Simulation summary

rhombohedral LaMn6SiO12 (R-3), double counting: following, kelvin: 600
functional: PBEsol+DMFT at 600 K, paramagnetic
paramagnet's gap by DMFT: 0.0 eV
paramagnet's largest lasting local moment along one axis by DMFT: 4.2 μB
largest instantaneous local moment along one axis by DMFT: 4.26 μB